Computed values

With r2SCAN meta-GGA, we obtain for the (101̄4) surface of KLuS₂ in R3̄m, No. 166 (outermost layer S, subsurface KLu, from the bulk band edges) a CBM depth below vacuum of 2.2 eV.
Calculations on the (121̄) surface of ordered Ge₀.₁₈₇₅Si₀.₈₁₂₅ in P1, No. 1 (outermost layer GeSi₇, subsurface Ge₂Si₆, from the bulk band edges) with HSE06 hybrid DFT yield a CBM depth below vacuum of 4.2 eV.
With HSE06 hybrid DFT, we obtain for the (110) surface of CdGa₂SnAs₄ in I4̄2m, No. 121 (outermost layer half a layer of Ga₂As₂, subsurface CdSnAs₂, from the bulk band edges) a CBM depth below vacuum of 4.0 eV.
With r2SCAN meta-GGA, we obtain for the (112̄0) surface of NaNiO₆I in P312, No. 149 (9.9 Å thick layer) a CBM depth below vacuum of 6.3 eV.
Calculations on the (100) surface of K₂CdSiTe₄ in I4̄2m, No. 121 (4.2 Å thick layer) with HSE06 hybrid DFT yield a CBM depth below vacuum of 3.0 eV.
With HSE06 hybrid DFT, we obtain for the (010) surface of Ag₂HgSnS₄ in Pmn2₁, No. 31 (outermost layer Ag₂S₂, subsurface S, from the bulk band edges) a CBM depth below vacuum of 5.0 eV.
Calculations on the (11-1) surface of RbMnF4·H2O in C2/c (ending in H over Rb, from the bulk band edges) with HSE06 hybrid DFT yield a CBM depth below vacuum of 2.8 eV.
With r2SCAN+rVV10, we obtain for the (010) surface of RbAuSe in Cmcm, No. 63 (outermost layer Se, subsurface Rb, from the bulk band edges) a CBM depth below vacuum of 2.3 eV.
Calculations on the (001) surface of NaAu(CN₃S₂)₂·3H₂O in P1̄, No. 2 (outermost layer H, subsurface O, from the bulk band edges) with r2SCAN+rVV10 yield a CBM depth below vacuum of 2.8 eV.
With HSE06 hybrid DFT, we obtain for the (101) surface of Li₂CaGeO₄ in I4̄2m, No. 121 (outermost layer half a layer of Ca, subsurface O, from the bulk band edges) a CBM depth below vacuum of -0.2 eV.
Calculations on the (110) surface of Mg₃Sn₂O₇ in Cmc2₁, No. 36 (outermost layer O, subsurface Sn, from the bulk band edges) with r2SCAN meta-GGA yield a CBM depth below vacuum of 4.1 eV.
Calculations on the (101̄) surface of CaLaAl₃O₇ in P2₁, No. 4 (outermost layer O, subsurface CaAlO, from the bulk band edges) with HSE06 hybrid DFT yield a CBM depth below vacuum of 1.7 eV.
With HSE06 hybrid DFT, we obtain for the (010) surface of MnBiS₂Cl in Pnma, No. 62 (3.8 Å thick layer) (remark: not the ground state) a CBM depth below vacuum of 3.8 eV.
With HISS, we obtain for the (112̄0) surface of Cd₂Zn₃S₂Te₃ in R3m, No. 160 (8.4 Å thick layer) a CBM depth below vacuum of 3.5 eV.
With HSE06 hybrid DFT, we obtain for the (0001) surface of LiTaO₂ in P6₃/mmc, No. 194 (outermost layer half a layer of Li, subsurface O, from the bulk band edges) (remark: The ionisation energy lies outside the usual range, so it may be wrong) a CBM depth below vacuum of -1.4 eV.
With r2SCAN meta-GGA, we obtain for the (110) surface of Ta4Rh5Sb5 in I-4 (ending in half a plane of Sb over Rh, from the bulk band edges) a CBM depth below vacuum of 3.7 eV.
Calculations on the (010) surface of Cs₂PbSbH in P2₁/m, No. 11 (7.0 Å thick layer) with HSE06 hybrid DFT yield a CBM depth below vacuum of 1.9 eV.
Calculations on the (010) surface of Ti₂O(PO₄)₂ in P1̄, No. 2 (outermost layer half a layer of O, subsurface P, from the bulk band edges) with r2SCAN meta-GGA yield a CBM depth below vacuum of 6.2 eV.
With r2SCAN+rVV10, we obtain for the (011̄5) surface of AgSn₂TeS₃ in R3̄m, No. 166 (outermost layer half a layer of Sn, subsurface 2 S, from the bulk band edges) a CBM depth below vacuum of 5.3 eV.
With r2SCAN meta-GGA, we obtain for the (311) surface of thiospinel CuFeCr₄S₈ (outermost layer 2 S (out of 3 S), subsurface S and Fe, from the bulk band edges) a CBM depth below vacuum of 5.4 eV.
With HSE06 hybrid DFT, we obtain for the (101̄1) surface of NiF₃ in R3̄, No. 148 (outermost layer half a layer of Ni, subsurface F, from the bulk band edges) (remark: The electron affinity lies outside the usual range, so it may be wrong) a CBM depth below vacuum of 9.0 eV.
Calculations on the (001) surface of CsMn2V2O7Cl in Pma2 (ending in Cs over 2 O, from the bulk band edges) with HSE06 hybrid DFT yield a CBM depth below vacuum of 0.9 eV.
With r2SCAN+U, we obtain for the (010) surface of Ca₂MnVO₆ in P2₁/m, No. 11 (outermost layer Ca₂O₂, subsurface 2 O, from the bulk band edges) a CBM depth below vacuum of 2.0 eV.
Calculations on the (101) surface of Ag₂GaBSe₄ in I4̄, No. 82 (outermost layer Ag, subsurface Se, from the bulk band edges) with r2SCAN meta-GGA yield a CBM depth below vacuum of 4.0 eV.
Calculations on the (001) surface of sillimanite-type LiZn(SO₄)F (outermost layer 2 O, subsurface Zn, from the bulk band edges) with r2SCAN meta-GGA yield a CBM depth below vacuum of 2.4 eV.
With HSE06 hybrid DFT, we obtain for the (201̄) surface of K₂SmP₂S₇ in C2, No. 5 (outermost layer S, subsurface SmS₃, from the bulk band edges) (remark: 4f levels left out) a CBM depth below vacuum of 2.8 eV.
With HSE06 hybrid DFT, we obtain for the (11-20) surface of ZnIn4P4S in R3m (ending in ZnIn4P4S over ZnIn4P4S, from the bulk band edges) a CBM depth below vacuum of 4.1 eV.
Calculations on the (010) surface of LaCuMgFeO₆ in Pc, No. 7 (outermost layer 2 O, subsurface MgO, from the bulk band edges) with HSE06 hybrid DFT yield a CBM depth below vacuum of 6.1 eV.
Calculations on the (110) surface of perovskite YGaO₃ (outermost layer O, subsurface half a layer of O and Y, from the bulk band edges) with r2SCAN meta-GGA yield a CBM depth below vacuum of 2.5 eV.
With HSE06 hybrid DFT, we obtain for the (010) surface of Cd₃SeS₂ in Fdd2, No. 43 (outermost layer Cd₂SeS, subsurface Cd, from the bulk band edges) a CBM depth below vacuum of 4.7 eV.
Calculations on the (100) surface of ordered Mg₀.₄Cd₀.₆Te in Imm2, No. 44 (9.2 Å thick layer) with TM yield a CBM depth below vacuum of 3.5 eV.
With r2SCAN+rVV10, we obtain for the (110) surface of K2PtBr4 in P4/mmm (ending in half a plane of K over Br, from the bulk band edges) a CBM depth below vacuum of 3.0 eV.